Simulation summary

Formula; Space group; Method; Mean distance from the S site to its 4 nearest neighbours [Å]
MgCdHgZnS4; Pm; HSE06 hybrid DFT; 2.479